Computed values

Crystal  Space group  Theory  Result
strontium trisulfide  P-421m  HSE06+D3  unit cell volume 168.5 Å³; number of formula units Z 2
PdPtSe4  P2/m  r2SCAN+rVV10  unit-cell volume (Z = 1) 121.9 Å³
Mg3RuO5  Cmc21  r2SCAN  unit-cell volume 356.4 Å³; number of formula units Z 4; volume per atom 9.900 Å³
otavite (cadmium carbonate)  R-3c  vdW-DF2  volume of the conventional unit cell (hexagonal axes, Z = 6) 371.4 Å³
CsTlTe2  I4/mcm  r2SCAN+rVV10  unit cell volume (16 atoms) 630.7 Å³; volume per atom 39.42 Å³
PtTeCl2  P-1  r2SCAN+rVV10  conventional cell volume 196.0 Å³; number of formula units Z 2
HgZnS2  P3m1  Stillinger-Weber (force field)  unit-cell volume 89.25 Å³; number of formula units Z 1; volume per atom 22.31 Å³
Ti3Ir2NiGaSi2  Amm2  r2SCAN+rVV10  cell volume 250.9 Å³; number of formula units Z 2
ThOsSe2S  Pnma  HSE06+D3  volume of the unit cell 395.4 Å³; number of atoms in the cell 20; volume per atom 19.77 Å³
MgAu4Sn  F-43m  MACE-MPA-0 (machine-learned potential)  unit-cell volume (24 atoms) 496.7 Å³
HfZrTi2As2  I4mm  PBEsol  volume of the unit cell 204.2 Å³; number of atoms in the cell 12; volume per atom 17.01 Å³
ScRhIn  P-62m  r2SCAN  unit cell volume 167.2 Å³; number of atoms in the cell 9
Ca2Bi2AlBO8  Cm  r2SCAN  unit-cell volume (Z = 2) 393.7 Å³
Ga5P2As2Sb  R3m  HSE06  volume of the conventional unit cell (hexagonal axes) 690.6 Å³; number of formula units Z 3; volume per atom 23.02 Å³
Ti2PtAs2  P63/mmc  r2SCAN  unit-cell volume (Z = 2) 171.7 Å³
VNbCN  P4/mmm  PBEsol  unit cell volume (Z = 1) 39.07 Å³; volume per atom 9.768 Å³
layered perovskite distrontium ruthenate  I4/mmm  PET-MAD-S 1.6 (machine-learned potential)  unit-cell volume 189.9 Å³; number of atoms in the cell 14
Ti3V3C2N4  P3m1  optPBE-vdW  unit cell volume 112.5 Å³; number of atoms in the cell 12
Ga3AlP4  Pmm2  r2SCAN  unit cell volume 162.7 Å³; number of formula units Z 1
lithium gadolinium borate  P21/c  r2SCAN  unit cell volume (Z = 4) 760.0 Å³
Ga7As6Sb  R3m  BEEF-vdW  conventional cell volume (hexagonal axes, 42 atoms) 1052 Å³
BaZnGa  P4/nmm  PBEsol  cell volume 156.2 Å³; number of formula units Z 2
alpha-LiBi  -  optB88-vdW  conventional cell volume 48.81 Å³; number of atoms in the cell 2
MnFeSi5  Pm  r2SCAN  unit cell volume 367.1 Å³; number of formula units Z 4; volume per atom 13.11 Å³
InGaSbAs  Cm  PBE  unit cell volume 477.2 Å³; number of formula units Z 4
ThSbTe  P4/nmm  PBEsol  unit cell volume (Z = 2) 173.4 Å³
Nb5Sb4  I4/m  r2SCAN  unit-cell volume (18 atoms) 386.3 Å³
HfSnPtSe6  R3  rev-vdW-DF2  cell volume (hexagonal axes) 668.0 Å³; number of formula units Z 3
Mg3Zn3SnO8  C2/m  HSE06  conventional cell volume (30 atoms) 317.0 Å³; volume per atom 10.57 Å³
CuMg2NiO4  Imma  HSE06  unit cell volume (32 atoms) 299.2 Å³
Co5Al4Si  P4/mmm  r2SCAN  unit cell volume 111.3 Å³; number of formula units Z 1; volume per atom 11.13 Å³
InBrCl2  C2/m  r2SCAN+rVV10  unit-cell volume 445.6 Å³; number of formula units Z 4